With HSE06, we obtain for MoGa<sub>2</sub>O<sub>6</sub> in P4<sub>2</sub>/mnm a theoretical least direct gap of 2.10 eV, a density of 5.95 g/cm³ and an energy above competing phases of 123 meV/atom.
With r²SCAN, we obtain for Ho<sub>2</sub>O<sub>2</sub>CN<sub>2</sub> in P-3m1 a rms displacement along one axis at 0 K (Ho) of 0.029 Å, a rms displacement along one axis at 0 K (C) of 0.057 Å, a rms displacement along one axis at 0 K (O) of 0.052 Å and a rms displacement along one axis at 0 K (N) of 0.063 Å.
Calculations on wurtz-stannite GaCd<sub>2</sub>AgSe<sub>4</sub> in Pmn2<sub>1</sub> with GGA-PBEsol (remark: without LO-TO splitting) yield a highest zone-center phonon frequency of 241 cm⁻¹.
Calculations on ordered Mg<sub>0.25</sub>Cd<sub>0.25</sub>Hg<sub>0.5</sub>Se in P3m1 with PET-OMAD-S+D3(BJ) (machine-learned potential) yield a volume of 27.1 Å³ per atom.
With LDA, we obtain for CuFeBi in P4/nmm a net magnetic moment of 0.80 μB per atom.
With SCAN, we obtain for Mg<sub>7</sub>Si<sub>4</sub>O<sub>16</sub>H<sub>2</sub> in C2 a lattice constant a of 10.149 Å, a lattice constant b of 11.556 Å, a lattice constant c of 5.648 Å and a cell angle β of 126.38 degrees.
Calculations on Y<sub>2</sub>ZnGeO<sub>6</sub> in R-3 with HSE06 yield a volume of 11.2 Å³ per atom.
With r2SCAN+rVV10, we obtain for an amorphous solid of 15.0% Ga, 25.0% Ge, 60.0% Se by atoms (remark: a learned potential made the glass) an electronic dielectric constant of 7.56 and a static dielectric constant of 13.2.
With r²SCAN, we obtain for Al<sub>2</sub>Fe<sub>7</sub> in P-3m1 a net magnetic moment of 1.92 μB per atom.
With r2SCAN+U, we obtain for TcCoSb<sub>2</sub>O<sub>6</sub> in C2/c a theoretical band gap of 1.27 eV.
With r²SCAN, we obtain for Cu<sub>3</sub>BiSe<sub>4</sub>(001) in I-42m (outermost layer half a layer of Cu, subsurface 2 Se) a surface energy of 0.40 J/m².
With r²SCAN, we obtain for Ga<sub>2</sub>Fe<sub>6</sub>Nb<sub>3</sub>Zr in P3m1 a largest atomic moment of 2.41 μB, a magnetisation of 0.01 T, a size of the spin polarisation at Fermi level of 7 % and a lead of parallel spins over the best other order of -29 meV per magnetic atom.